At the r2SCAN level, Nb<sub>2</sub>HfScC<sub>4</sub> (space group R3m, rhombohedral) shows an unscreened Drude plasma frequency ħω_p of 3.89 eV, a lowest of the three principal unscreened plasma energies of 3.78 eV, an energy of the lowest plasmon mode of 21.84 eV, a solar absorptivity of the opaque material of 51 %, a light transmittance τ<sub>v</sub> of a 10 nm layer of 31 % and a hyperbolic window width of 0.00 eV.

According to r2SCAN, Zn<sub>11</sub>CuMg (space group C2/m, monoclinic) has an unscreened Drude plasma frequency ħω_p of 7.01 eV, a lowest of the three principal unscreened plasma energies of 6.62 eV, an energy of the lowest plasmon mode of 12.05 eV, a −ε<sub>1</sub>/ε<sub>2</sub> at 633 nm of 0.92, a solar absorptivity of the opaque material of 19 % and a light transmittance τ<sub>v</sub> of a 10 nm layer of 13 %.